DFT results

Fe₂Bi₅O₁₂ (No. 1) was studied in r²SCANh, where its conventional cell volume (Z = 1) equals 259.5 Å³.
SnMnLiO₄ (No. 74) was studied in r²SCAN+U, where its volume of the conventional unit cell (Z = 4) equals 323.4 Å³ and its volume per atom equals 11.55 Å³.